Computed values

Crystal & Space group & Theory & Cell volume V [Å³] & Number of atoms in the cell \\
\hline
Sr4MgZnAl2In4 & P1 & HISS & 335.7 & 12 \\